r²SCAN predicts that LaO2 (No. 12) has a unit cell volume (12 atoms) of 186.1 Å³ and a volume per atom of 15.51 Å³. r²SCAN gives Li3SrMnN3 (No. 148) a conventional cell volume (hexagonal axes) of 557.3 Å³ and a number of formula units Z of 6.